DFT-r2SCAN predicts that Cs2PtH4 (space group P42/mnm) has a lattice vibrational free energy at 50 K of 116 meV atom⁻¹, a lattice vibrational free energy at 100 K of 110 meV atom⁻¹, a lattice vibrational free energy at 200 K of 91 meV atom⁻¹, a lattice vibrational free energy at 298 K of 65 meV atom⁻¹, a lattice vibrational free energy at 600 K of -44 meV atom⁻¹ and a lattice vibrational free energy at 1000 K of -235 meV atom⁻¹. DFT-r2SCAN predicts that the (010) surface of Ca2InRhO6 (space group P21/c) (ending in O over O and Ca) has a scalar surface stress ½ Tr f (positive if tensile) of -0.1 N/m.